First-principles data

formula  symmetry  theory  result
Fe3NiSb4  P2/m, #10  r²SCAN  shear modulus 50.0 GPa; Young's modulus 125 GPa; Poisson ratio 0.25; density 8.11 g/cm³; hydrostatic bulk modulus 82.4 GPa; universal anisotropy index 0.48
Zn4Sb7AsO16  Pm  r2SCAN+rVV10  shear modulus 19 GPa; Young's modulus 52 GPa
HfZr2Bi3  Cmcm  r²SCAN  shear modulus 54 GPa; Young's modulus 135 GPa
Ca2La3Rh2  C2/m, #12  r²SCAN  shear modulus 16.2 GPa; Young's modulus 41.7 GPa; Poisson ratio 0.29; density 5.47 g/cm³; hydrostatic bulk modulus 31.3 GPa; universal anisotropy index 0.39
As4Ba9S15  R3m, #160  r2SCAN+rVV10  shear modulus 16.8 GPa; Young's modulus 43.6 GPa; Poisson ratio 0.30; density 4.05 g/cm³; hydrostatic bulk modulus 35.8 GPa; universal anisotropy index 0.38
Ag4GaTa3O12  R-3  r²SCAN  shear modulus 83 GPa; Young's modulus 219 GPa
Ca2In7Mg12  P-3, #147  r²SCAN  shear modulus 21.7 GPa; Young's modulus 55.4 GPa; Poisson ratio 0.28; density 3.87 g/cm³; hydrostatic bulk modulus 39.2 GPa; universal anisotropy index 1.3
As8Ba8CaF8Zn7  I-4m2, #119  GGA-PBEsol  shear modulus 29 GPa; Young's modulus 73 GPa